| Compound | Symmetry | Theory | Result |
|---|---|---|---|
| TlCoF6 | R-3 | PET-OMat-S (machine-learned potential) | unit cell volume (hexagonal axes, 24 atoms) 326.1 Å³ |
| rock-salt MgSe | Fm-3m | PBE+D3 | unit-cell volume 163.4 Å³; number of formula units Z 4 |
| YSi2 | P6/mmm | MS2 | cell volume (3 atoms) 56.28 Å³ |
| orthorhombic NiSi | Pnma | PET-OMat-S (machine-learned potential) | volume of the unit cell (Z = 4) 96.92 Å³ |